With DFT (r2SCAN), we obtain for BSb (space group P63mc) a volume of the conventional unit cell of 72.11 Å³ and a number of formula units Z of 2.
Calculations on Nb1 O4 Rh1 (space group I4_1md) with DFT (PBEsol) yield a volume of the conventional unit cell of 266.3 Å³ and a number of formula units Z of 4.
Calculations on K1 Nb1 O2 (space group P-62m) with DFT (r2SCAN) yield a volume of the conventional unit cell (24 atoms) of 315.1 Å³.
Calculations on Br3 Cs2 Cu1 Fr2 (space group Cmmm) with DFT (r2SCAN) yield a volume of the conventional unit cell of 809.9 Å³ and a number of formula units Z of 2.
Calculations on Sc4SiSe3 (space group I4/mmm) with DFT (PBEsol) yield a volume of the conventional unit cell of 314.7 Å³ and a number of formula units Z of 2.
Calculations on Mg4Pt2GaPb (space group P-6m2) with DFT (PBEsol) yield a volume of the conventional unit cell (8 atoms) of 152.4 Å³ and a volume per atom of 19.06 Å³.
Calculations on Cr8 O13 Tl1 (space group R-3) with PBE+U yield a volume of the conventional unit cell (hexagonal axes, 66 atoms) of 750.4 Å³.
Calculations on HfS3 (space group P21/m) with r2SCAN+D4 yield a volume of the conventional unit cell of 165.3 Å³ and a number of formula units Z of 2.
Calculations on As1 Pt1 (space group P6_3/mmc) with DFT (r2SCAN) yield a volume of the conventional unit cell (4 atoms) of 71.16 Å³.
With MACE-MPA-0 (machine-learned potential), we obtain for β-WP2 a volume of the conventional unit cell of 175.2 Å³ and a number of atoms in the cell of 12.
Calculations on Na2 O1 (space group Pn-3m) with rSCAN yield a volume of the conventional unit cell of 125.1 Å³, a number of atoms in the cell of 6 and a volume per atom of 20.84 Å³.
With DFT (r2SCAN), we obtain for B2 Rh2 Sr1 (space group Fddd) a volume of the conventional unit cell (Z = 8) of 603.2 Å³ and a volume per atom of 15.08 Å³.